HSE06 gives half-Heusler TiIrAs (F-43m) (at 8 GPa) a lowest optical phonon at the zone centre (negative if imaginary) of 227.5 cm⁻¹.

Eliashberg theory (on r2SCAN's linear response, with PBEsol's spin-orbit correction) predicts that TaMoNiB<sub>2</sub> (Imm2) (spin-orbit: if heavy) has a superconducting temperature by isotropic Eliashberg theory in r2SCAN, with any correction for spin-orbit coupling of 0.0 K, a superconducting temperature by anisotropic Eliashberg theory in r2SCAN, with any correction for spin-orbit coupling of 0.0 K, an electron-phonon coupling λ of 0.31, a logarithmic mean energy of the phonons that couple of 31.7 meV, a Sommerfeld coefficient γ in r2SCAN, with any correction for spin-orbit coupling of 6.07 mJ/(mol K²) and a product of λ and the phonons' mean square energy in r2SCAN, with any correction for spin-orbit coupling of 521 meV².

r2SCAN gives Th2PuN5 (C2/c, monoclinic) an electron mass (along c) of 1.7 m_e and an electron mass (along b) of 5.0 m_e.

r2SCAN+SOC gives C10H9N3O2 (P21) a r2SCAN gap with the coupling of 3.92 eV.

r2SCAN predicts that Nb<sub>2</sub>Co<sub>2</sub>Ni (Immm) has a resistivity times mean free path along worst axis of 17.7 ×10⁻¹⁶ Ω m².

r2SCAN with HSE06 band edges gives a La-on-Ba antisite defect (LaBa) in Ba<sub>2</sub>LaNbO<sub>6</sub> (C2/m) (remark: further charges may be stable) a transition level above valence band (+1/0) of 4.10 eV.

HSE06 predicts that a (10-10) thin film of MgLaCu<sub>2</sub> (about 8 Å thick, with Co for the outermost Cu) has a net magnetic moment of 0.3 μB/atom.

r2SCAN predicts that B<sub>6</sub>Bi (R-3m) has a formation energy of 0.2 eV/atom.

r2SCAN gives RbAgO2 (Pmmm) (on the lattice of KAgO2) a lowest optical phonon at the zone centre (negative if imaginary) of 103.2 cm⁻¹.

r2SCAN+rVV10 predicts that HgZnTe2 (Pmn21) has a mean electron effective mass of 0.06 m_e.

r2SCAN predicts that Ca<sub>3</sub>Au<sub>9</sub>Zn<sub>2</sub> (Immm) has a volume of 21 Å³/atom.

r2SCAN predicts that KTi2H2F11 (P-1, triclinic) has an electron density of states mass of 31 m_e, an effective density of conduction states at 300 K of 4.3e+21 per cm³, a distance to the next conduction band of 0.00 eV, a hole density of states mass of 22 m_e, an effective density of valence states at 300 K of 2.6e+21 per cm³ and a distance to the next valence band of 0.01 eV.

r2SCAN+rVV10 gives LiAcCl<sub>4</sub> (I4<sub>1</sub>/a) an energy above hull of 30 meV/atom, a cohesive energy of 4.44 eV/atom, a density of 4.02 g/cm³ and a formation energy with spin-orbit coupling of -2.650 eV/atom.

r2SCAN predicts that 3C-silicon carbide has a formation energy of -0.3 eV/atom. In the lab, it shows a formation enthalpy of -65.3 kJ/mol (β, cubic, 298 K).

r2SCAN predicts that AgCu<sub>2</sub>PS<sub>4</sub> (I-42m) has a strongest infrared line of 473 cm-1, a strongest infrared line's intensity of 1068 km/mol, a total infrared intensity of 2026 km/mol and a highest polar longitudinal frequency of 506 cm-1.

r2SCAN gives MgAgCl<sub>3</sub> (P-31m) (+1.2% biaxial strain in the (11-20) plane) a lattice constant a of 6.669 Å, a lattice constant c of 6.177 Å, a density of 3.364 g/cm³, a mean distance to the nearest neighbour of 2.501 Å, a shortest distance from Cl to its first shell of neighbours of 2.496 Å and a longest distance from Cl to its first shell of neighbours of 2.532 Å.

r2SCAN predicts that Eu(OH)I (C2/m) has a volume of 23 Å³/atom.

r2SCAN predicts that V<sub>6</sub>SnGe (Pm-3) has a net spin moment (with spin-orbit coupling) of 0.95 μB per formula unit.

PBEsol gives ZrMoN (P4/nmm) (at 12 GPa) (remark: without LO-TO splitting) a highest zone-center phonon frequency of 607 cm-1.

r2SCAN gives NbCo<sub>4</sub>Ag (F-43m) a volume of 13 Å³/atom.

r2SCAN gives NbVPt2 (P4/mmm, tetragonal) a states at the Fermi level of 0.54 per eV per atom.

r2SCAN predicts that IrCo<sub>3</sub>Ag (R3m) (remark: doubtful) has a volume of 13 Å³/atom.

HSE06 gives Cs<sub>3</sub>LaBi<sub>2</sub>S<sub>6</sub> (C2/m) a calculated least direct gap of 2.86 eV, a calculated band gap with spin-orbit coupling of 2.25 eV and a calculated least direct gap with spin-orbit coupling of 2.25 eV.

r2SCAN gives titanium arsenide (P6<sub>3</sub>/mmc) a density of 5.90 g/cm³, an energy above competing phases of -156 meV/atom, a cohesive energy of 4.84 eV/atom and a states at Fermi level of 0.47 per eV per atom.

r2SCAN+rVV10 with HSE06 band edges predicts that the H interstitial (H<sub>i</sub>) in GaAl<sub>3</sub>Sb<sub>4</sub> (P-43m) (in the growth that favours it most) has a formation energy with Fermi level in mid gap of 1.94 eV.

PBEsol gives CaThV<sub>2</sub>O<sub>8</sub> (I-4) a bulk modulus of 126 GPa.

r2SCAN gives the (001) face of NbV<sub>2</sub>Mn<sub>6</sub> (I4/mmm) a surface energy of 2.2 J/m2.

r2SCAN gives SrY2Si3O10 (P-1) an isochoric specific heat at 298 K of 0.537 J/(g K).

HSE06 predicts that La-site Si adjacent to an O self-interstitial (Si<sub>La</sub>–O<sub>i</sub>) in hexagonal lanthana (P-3m1) (remark: the host may rearrange around O_i(+2)) has a binding energy (positive if they attract) (Si_La(+1) + O_i(+2) → Si_La–O_i(+3)) of -0.25 eV.

r2SCAN gives Cr<sub>2</sub>SeS<sub>2</sub> (Immm) a mean electron effective mass of 0.81 m_e.

LDA predicts that the (0001) face of Ba<sub>3</sub>IrC<sub>3</sub>N<sub>3</sub> (P6<sub>3</sub>/m) (5.7 Å film) has a calculated smallest direct gap of 0.745 eV.

r2SCAN with hybrid band edges gives a film of Al<sub>0.5</sub>La<sub>0.5</sub>O<sub>0.91</sub>N<sub>0.39</sub> on gallium nitride (remark: a learned potential made the glass) a hole barrier of -0.426 eV.